Simulation summary

According to DFT-PBE, rhombohedral Fe3Pd7Ga4 (R3) has a cell volume V (hexagonal axes) of 619.9 Å³, a number of formula units Z of 3 and a volume per atom of 14.76 Å³.
According to DFT-PBEsol, tetragonal BaFe2P2 (I4/mmm) has a cell volume V (Z = 2) of 173.4 Å³ and a volume per atom of 17.34 Å³.
According to DFT (r2SCAN), Ta2NbWC2 (P3m1) has a cell volume V (6 atoms) of 81.05 Å³.
According to SevenNet-0 (machine-learned potential), monoclinic BaSr3Mg2Si4O14 (Cm) has a cell volume V of 702.4 Å³ and a number of atoms in the cell of 48.
At the DFT-PBEsol level, HfTa2Nb2C5 (Cm) shows a cell volume V of 223.8 Å³ and a number of formula units Z of 2.
At the rev-vdW-DF2 level, SAsF3 (Pnma) (remark: doubtful: it relaxed to a cell whose proportions differ from the given one's by over 8%) shows a cell volume V of 422.0 Å³, a number of atoms in the cell of 20 and a volume per atom of 21.10 Å³.
According to SevenNet-0 (machine-learned potential), tetragonal AuSbZr2O6 (P4/mmm) has a cell volume V (Z = 1) of 139.0 Å³.
At the PET-OMat-S (machine-learned potential) level, trigonal MoW2AlN4 (P3m1) shows a cell volume V of 92.54 Å³ and a number of atoms in the cell of 8.
According to DFT (r2SCAN), monoclinic CrW2 (C2/m) has a cell volume V (12 atoms) of 174.3 Å³.
According to hybrid DFT (HSE06), monoclinic AgHg2InTeSe3 (Cm) has a cell volume V (Z = 2) of 484.3 Å³ and a volume per atom of 30.27 Å³.
According to r2SCAN+rVV10, monoclinic Li2GeSe3 (P2_1/c) has a cell volume V (24 atoms) of 540.2 Å³.
At the PET-MAD-S 1.6 (machine-learned potential) level, monoclinic RbAgHfTe3 (P2_1/m) shows a cell volume V (12 atoms) of 394.6 Å³.